{"formula": "Cd2SeTe", "sg": "P3m1, #156", "xc": "bond-order (force field)", "unit cell volume (4 atoms) [Å³]": 122.7}
{"formula": "KAgF3 (potassium trifluoroargentate(II))", "sg": "I4/mcm, #140", "xc": "SevenNet-0 (machine-learned potential)", "unit-cell volume [Å³]": 337.9, "number of atoms in the cell": 20}
{"formula": "ReOs3", "sg": "P6_3/mmc, #194", "xc": "r2SCAN", "unit cell volume (Z = 2) [Å³]": 113.2, "volume per atom [Å³]": 14.15}
{"formula": "FePbSi", "sg": "Ima2, #46", "xc": "PBEsol", "remark": "not the ground state", "unit cell volume (Z = 4) [Å³]": 195.8}
{"formula": "Zn6S2Te3Se", "sg": "P1, #1", "xc": "PET-MAD-S 1.6 (machine-learned potential)", "cell volume V [Å³]": 291.5, "number of atoms in the cell": 12}
{"formula": "Ag2MoBr6", "sg": "R-3", "xc": "rev-vdW-DF2", "unit cell volume (hexagonal axes) [Å³]": 727.5, "number of formula units Z": 3}
{"formula": "HfSn3Zr4O2", "sg": "Fmmm, #69", "xc": "mBEEF", "cell volume [Å³]": 771.2, "number of formula units Z": 4}
{"formula": "TiCoRhAl", "sg": "I-4m2, #119", "xc": "r2SCAN", "volume of the conventional unit cell (8 atoms) [Å³]": 106.5, "volume per atom [Å³]": 13.31}
{"formula": "MgV2P2O10", "sg": "C2/m, #12", "xc": "r2SCAN", "unit cell volume (Z = 2) [Å³]": 348.6}
{"formula": "Ta3Al", "sg": "Cmcm", "xc": "PBEsol", "volume of the unit cell [Å³]": 273.3, "number of formula units Z": 4}
{"formula": "SrIrZnCd", "sg": "Cm, #8", "xc": "r²SCAN+rVV10", "unit cell volume (Z = 2) [Å³]": 191.4}
{"formula": "TiGe", "sg": "Pnma, #62", "xc": "r2SCAN", "unit cell volume (Z = 4) [Å³]": 127.5}
{"formula": "Zr6PtCd", "sg": "Pm-3, #200", "xc": "r2SCAN", "cell volume V (8 atoms) [Å³]": 168.7}
{"formula": "HfO2", "sg": "Pbcn", "xc": "PBEsol", "unit-cell volume [Å³]": 144.3, "number of formula units Z": 4, "volume per atom [Å³]": 12.02}
{"formula": "YRh3B2", "sg": "P6/mmm, #191", "xc": "PBEsol", "conventional cell volume (6 atoms) [Å³]": 77.16}
{"formula": "CsNiPS4", "sg": "I4/mcm, #140", "xc": "r²SCAN+rVV10", "conventional cell volume (28 atoms) [Å³]": 838.9, "volume per atom [Å³]": 29.96}
{"formula": "CsMg2GaSe4", "sg": "I-42m", "xc": "TM", "conventional cell volume [Å³]": 444.8, "number of formula units Z": 2}
{"formula": "PtCoSi", "sg": "F-43m, #216", "xc": "PET-OMat-S (machine-learned potential)", "conventional cell volume [Å³]": 167.5, "number of atoms in the cell": 12, "volume per atom [Å³]": 13.96}
{"formula": "CoPtNi2Si4", "sg": "Pm, #6", "xc": "PW91", "unit cell volume [Å³]": 104.1, "number of atoms in the cell": 8}
{"formula": "Sr2Al3Ga5S14", "sg": "P1, #1", "xc": "HSE06", "conventional cell volume [Å³]": 591.4, "number of atoms in the cell": 24, "volume per atom [Å³]": 24.64}
{"formula": "MgCo4Zn", "sg": "F-43m, #216", "xc": "r2SCAN", "conventional cell volume (24 atoms) [Å³]": 304.3}
{"formula": "SrMg2Cu2", "sg": "I4/mmm, #139", "xc": "r2SCAN", "volume of the conventional unit cell [Å³]": 220.4, "number of formula units Z": 2}
{"formula": "Cs4IrS3O", "sg": "P1", "xc": "r2SCAN", "remark": "not the ground state", "unit-cell volume (Z = 1) [Å³]": 293.7}
{"formula": "RbTlPb2Cl6", "sg": "R3, #146", "xc": "AM05", "volume of the conventional unit cell (hexagonal axes, 30 atoms) [Å³]": 1026}